Simulation summary

[PET-OMAD-S (machine-learned potential)] hexagonal YGaGe (space group No. 194): unit-cell volume = 121.4 Å³, number of atoms in the cell = 6, volume per atom = 20.23 Å³
[DFT-r2SCAN] DyPtIn (space group Pnma): unit-cell volume (12 atoms) = 259.4 Å³, volume per atom = 21.62 Å³
[DFT-PBEsol] tetragonal strontium aluminum tantalate (Sr₂AlTaO₆) (space group No. 87): unit-cell volume (Z = 2) = 234.5 Å³
[LAK] tetragonal La₃Hg (space group No. 139): unit-cell volume = 276.6 Å³, number of atoms in the cell = 8, volume per atom = 34.57 Å³
[DFT-r2SCAN] monoclinic KSmP₂S₇ (space group No. 14): unit-cell volume (44 atoms) = 1092 Å³
[DFT-r2SCAN] hexagonal ScAu₅ (space group No. 189): unit-cell volume (6 atoms) = 107.3 Å³
[DFT-r2SCAN] hexagonal YCuZn (space group No. 189): unit-cell volume (9 atoms) = 166.9 Å³
[MACE-MPA-0 (machine-learned potential)] rhombohedral In₇NAs₃Bi₃ (space group No. 160): unit-cell volume (hexagonal axes, 42 atoms) = 1316 Å³